First-principles data

With CAM-B3LYP, we obtain for ordered Ga₀.₅Al₀.₅Sb (R3m, #160) (+2.4% biaxial strain in the (0001) plane) a calculated VBM–CBM gap of 2.6 eV.